Computed values

Calculations on Mg₃RhCu₂ in P-3m1, trigonal with DFT (r2SCAN) yield an energy above hull of 60 meV/atom, a cohesive energy of 3.28 eV/atom, a states at Fermi level of 0.36 per eV per atom, an unenhanced Sommerfeld coefficient of 5.16 mJ/(mol K²) and a density of 5.59 g/cm³. Calculations on HfZrCoSi₂ in I-4m2, tetragonal with PBEsol+DMFT yield an electronic heat capacity coefficient γ of 21.080 mJ/(mol K²). With DFT (r2SCAN), we obtain for Co₇₁Nb₁₂P₁₇ glass (remark: a learned potential made the glass) a vibrational entropy at 300 K of 3.48 k_B per atom and a zero-point energy of 39.0 meV/atom. Calculations on Sc₅Au₂Si₂ in Cmce, orthorhombic with DFT (r2SCAN) yield an energy above hull of 24 meV/atom, a cohesive energy of 4.85 eV/atom, a states at Fermi level of 0.69 per eV per atom, an unenhanced Sommerfeld coefficient of 14.76 mJ/(mol K²), a density of 6.28 g/cm³ and a formation energy with spin-orbit coupling of -0.834 eV/atom. Calculations on HfRhPd₂ in P4/mmm, tetragonal with DFT (r2SCAN) yield an energy above hull of 29 meV/atom, a cohesive energy of 5.82 eV/atom, a states at Fermi level of 0.73 per eV per atom, an unenhanced Sommerfeld coefficient of 6.88 mJ/(mol K²), a density of 13.24 g/cm³ and a formation energy with spin-orbit coupling of -0.822 eV/atom. With PBEsol+DMFT, we obtain for CoPt in P-3m1 (+0.5% biaxial strain in the (0001) plane) an electronic heat capacity coefficient γ of 46.38 mJ/(mol K²). With DFT (r2SCAN), we obtain for praseodymium pentaphosphide (PrP₅) in P2₁/m, monoclinic an isochoric heat capacity (50 K) of 28.2 J/(mol K), an isochoric heat capacity (100 K) of 64.8 J/(mol K), an isochoric heat capacity (200 K) of 109.2 J/(mol K), an isochoric heat capacity (298 K) of 127.8 J/(mol K), an isochoric heat capacity (600 K) of 143.4 J/(mol K) and an isochoric heat capacity (1000 K) of 147.6 J/(mol K). Calculations on Mg₆ZnGa in I4/mmm, tetragonal with DFT (r2SCAN) yield an energy above hull of 54 meV/atom, a cohesive energy of 1.86 eV/atom, a states at Fermi level of 0.36 per eV per atom, an unenhanced Sommerfeld coefficient of 6.80 mJ/(mol K²) and a density of 2.87 g/cm³. With r2SCAN+U, we obtain for BaFe₂(P₂O₇)₂ in C2/c, monoclinic a vibrational entropy (50 K) of 29 J/(mol K), a vibrational entropy (100 K) of 94 J/(mol K), a vibrational entropy (200 K) of 235 J/(mol K), a vibrational entropy (298 K) of 355 J/(mol K), a vibrational entropy (600 K) of 634 J/(mol K) and a vibrational entropy (1000 K) of 878 J/(mol K). With PBEsol+DMFT, we obtain for the (110) surface of Sc4Ru3Si in P4/mmm (4.6 Å film) an electronic heat capacity coefficient γ of 18.944 mJ/(mol K²). Calculations on NaHgSb in P6₃mc, hexagonal with r2SCAN+rVV10 yield an energy above hull of 0.0 meV/atom, a cohesive energy of 1.90 eV/atom, a states at Fermi level of 0.04 per eV per atom, an unenhanced Sommerfeld coefficient of 0.27 mJ/(mol K²), a density of 7.47 g/cm³ and a formation energy with spin-orbit coupling of -0.369 eV/atom. Calculations on Nb₂VC₂ in R-3m, rhombohedral (double counting: fixed, bands: r2scan, kelvin: 600) with r2SCAN+DMFT at 600 K with a fixed double counting yield a magnetic ions' share of the states at the poorer edge of the gap by DMFT, taken as 0 if there is no gap or a wide band sets it of 0.00 % and an electronic heat capacity coefficient by DMFT of 5.15 mJ/(mol K²). Calculations on GaAl₅P₃Sb₃ in Pmm2, orthorhombic with PET-OMAD-S (machine-learned potential) yield a lowest optical phonon at the zone centre (negative if imaginary) of 45.01 cm⁻¹, a mean linear thermal expansion coefficient at 300 K of 3.260 10⁻⁶/K, a mean Grüneisen parameter at 300 K of 0.412, a heat capacity at constant pressure at 300 K of 265.1 J/(mol K) and an entropy at 298.15 K of 350.2 J/(mol K). With DFT (r2SCAN), we obtain for Zr₆B₂CS₃ in C2/m, monoclinic an energy above hull of 40 meV/atom, a cohesive energy of 6.65 eV/atom, a states at Fermi level of 0.34 per eV per atom, an unenhanced Sommerfeld coefficient of 9.6 mJ/(mol K²) and a density of 5.79 g/cm³. Calculations on VRh2Ir in Amm2 with DFT (r2SCAN) yield an energy above hull of 0.0 meV/atom, a cohesive energy of 6.14 eV/atom, a states at Fermi level of 0.49 per eV per atom, an unenhanced Sommerfeld coefficient of 4.56 mJ/(mol K²), a density of 13.77 g/cm³ and a formation energy with spin-orbit coupling of -0.475 eV/atom. With PBEsol+DMFT, we obtain for RhZn₂Ga in P6₃/mmc, hexagonal an electronic heat capacity coefficient γ of 4.152 mJ/(mol K²).